First-principles data

According to r²SCAN+rVV10, BiCa3N in P63/mmc, No. 194 has an electrons per atom (filled shells, Bi 6s) of 1.8, a band centre from the valence band top (filled shells, Bi 6s) of -10.42 eV, an electrons per atom (filled shells, Bi 6p) of 4.9, a band centre from the valence band top (filled shells, Bi 6p) of -1.89 eV, an electrons per atom (filled shells, N 2p) of 4.9 and a band centre from the valence band top (filled shells, N 2p) of -1.96 eV.

At the r²SCAN+rVV10 level, pyrite-type PdAs2(110)/cubic La2Hf2O7(110) (remark: this method failed a lab check: work of separation) shows a work of separation of 0.576 J/m².

According to r²SCAN, AgOsTh2 in P21/m, No. 11 has a resistivity times mean free path along worst axis of 18.7 ×10⁻¹⁶ Ω m².

According to r²SCAN, Zn9Ag2Sr in R-3m, No. 166 has a plasma frequency of 3.87 eV, a rms Fermi velocity of 6.54 ×10⁵ m/s, a resistivity times mean free path of 23.7 ×10⁻¹⁶ Ω m², a lowest plasma frequency of 3.39 eV, a highest plasma frequency of 4.09 eV and a resistivity times mean free path along best axis of 21.8 ×10⁻¹⁶ Ω m².

According to r²SCAN, the (0001) surface of Hf2SnC MAX phase in P63/mmc (ending in Sn over Hf) has a work function of 5.14 eV.

At the r²SCAN + spin-orbit coupling level, BiBa4PO in I4mm, No. 107 (remark: The undoped crystal's own electrons and holes change the coefficient by 10 μV/K or more up to 10¹⁸ per cm³ at 600 K and up to 10¹⁹ at 900 K, and the second set's often at heavier doping and lower temperature too. Those values hang on the gap, and on giving electrons and holes the same relaxation time. r2SCAN usually makes a gap too narrow. HSE06 gives these bands a gap of 0.69 eV) shows a undoped carriers of each sign (300 K) of 2.8e+14 per cm³, a undoped carriers of each sign (600 K) of 1.3e+17 per cm³ and a undoped carriers of each sign (900 K) of 1.6e+18 per cm³.

At the r²SCAN level, GaAuO2 in R-3m, No. 166 shows a mean phonon frequency (Au) of 105 cm-1, a mean phonon frequency (Ga) of 232 cm-1 and a mean phonon frequency (O) of 474 cm-1.

At the HSE level, MgSiAsP in I212121, No. 24 shows a computed band gap of 1.89 eV.

At the r²SCAN level, Na3Sn5 in I4/mmm shows a volume of 25.9 Å³ per atom.

According to r²SCAN, VBiEuO5 in P-1, No. 2 has an electrons per atom (filled shells, Eu 5d) of 0.8, a band centre from the Fermi level (filled shells, Eu 5d) of -5.72 eV, an electrons per atom (filled shells, Eu 4f) of 6.8, a band centre from the Fermi level (filled shells, Eu 4f) of -0.26 eV, an electrons per atom (filled shells, Bi 6s) of 1.7 and a band centre from the Fermi level (filled shells, Bi 6s) of -10.87 eV.

According to r²SCAN, NiIr3 in P-6m2, No. 187 has a resistivity times mean free path, ρλ (in the basal plane) of 5.522 10⁻¹⁶ Ω m² and a resistivity times mean free path, ρλ (along c) of 4.114 10⁻¹⁶ Ω m².

At the DFT-LDA level, Pd2Ti in I4/mmm, No. 139 shows a volume of 14.5 Å³ per atom.